Task: estimate the PBEsol+DMFT result for a (001) film of CaPdIn2 (about 8 Å thick).
Answer: γel 5.888 mJ/(mol K²)

Task: estimate the r²SCAN result for La2PdAu (Amm2).
Answer: energy above the convex hull 8 meV atom⁻¹, cohesive energy (E_coh) 4.71 eV per atom, total density of states (TDOS) at EF 0.93 per eV per atom, γ_bare 8.76 mJ/(mol K²), density ρ 9.02 g/cm^3 and DFT+SOC formation energy -0.880 eV per atom

Q: What does PBEsol+DMFT give for tetragonal La2GaNiB2N2 (P-4m2, tetragonal)?
A: The γel is 6.616 mJ/(mol K²).

Task: estimate the r²SCAN result for hexagonal Nb4InC2As (P-6m2, hexagonal).
Answer: energy above the convex hull 13 meV atom⁻¹, cohesive energy (E_coh) 6.41 eV per atom, total density of states (TDOS) at EF 0.42 per eV per atom, γ_bare 7.92 mJ/(mol K²) and density ρ 8.03 g/cm^3

Q: What does r²SCAN give for monoclinic ordered Hf0.5Ti0.5O2 (P2/c, monoclinic)?
A: The entropy of lattice vibrations at 50 K is 2.7 J/(mol K), the entropy of lattice vibrations at 100 K is 11.1 J/(mol K), the entropy of lattice vibrations at 200 K is 32.1 J/(mol K), the entropy of lattice vibrations at 298 K is 51.6 J/(mol K), the entropy of lattice vibrations at 600 K is 95.7 J/(mol K) and the entropy of lattice vibrations at 1000 K is 131.7 J/(mol K).

Task: estimate the a learned potential, harmonic, on a structure that the potential relaxed and DFT didn't result for orthorhombic NaCa2GdFe4Ti8O24 (Pmm2, orthorhombic).
Answer: first phononic band gap edge ratio from a machine-learned interatomic potential (upper/lower, 1 when there is no gap) 1, MLIP zero-point energy E_ZPE 66.0 meV atom⁻¹ and MLIP vibrational entropy S_vib at 298 K 752 J/(mol K)

Q: What does r²SCAN give for Mg4Se3S (Pm-3m)?
A: The Cv (T = 50 K) is 47.2 J/(mol K), the Cv (T = 100 K) is 120.0 J/(mol K), the Cv (T = 200 K) is 172.0 J/(mol K), the Cv (T = 298 K) is 186.4 J/(mol K), the Cv (T = 600 K) is 196.0 J/(mol K) and the Cv (T = 1000 K) is 198.4 J/(mol K).

Q: What does r²SCAN give for tetragonal MnFe3Pt12 (P4/mmm, tetragonal)?
A: The energy above the convex hull is 3 meV atom⁻¹, the cohesive energy (E_coh) is 5.69 eV per atom, the total density of states (TDOS) at EF is 0.78 per eV per atom, the γ_bare is 29.4 mJ/(mol K²), the density ρ is 18.06 g/cm^3 and the DFT+SOC formation energy is -0.330 eV per atom.